DFT results

Within hybrid DFT (HSE06), tetragonal SbCl3F2 in I-4, No. 82 is found to have a calculated electronic band gap of 3.36 eV.
Within r²SCAN+D3(BJ)-ATM, rhombohedral titanium indium sulfide (Ti3InS6) in R-3, No. 148 is found to have a calculated electronic band gap of 0.00 eV.
Within hybrid DFT (HSE06), orthorhombic scandium tantalum iridium antimonide (ScTaIr2Sb2) in Pmn21, No. 31 is found to have a calculated electronic band gap of 1.28 eV.
triclinic silver titanium molybdenum oxide (AgTiMoO6) in P1, No. 1 was studied in hybrid DFT (HSE06), where its calculated electronic band gap equals 1.77 eV.
orthorhombic intermetallic Ba3Rh2Sn3 in Cmcm, No. 63 was studied in hybrid DFT (HSE06), where its calculated electronic band gap equals 0.00 eV.
Within DFT (LDA), trigonal Ge3SeTe2 in P3m1, No. 156 is found to have a calculated electronic band gap of 0.48 eV.
Within DFT (PBEsol), cubic beryllium oxide (BeO2) in Pa-3, No. 205 (under biaxial strain of +2% in the (001) plane) is found to have a calculated electronic band gap of 3.97 eV.
Within hybrid DFT (HSE06), Ba3Bi4 in Cmcm is found to have a calculated electronic band gap of 0.00 eV.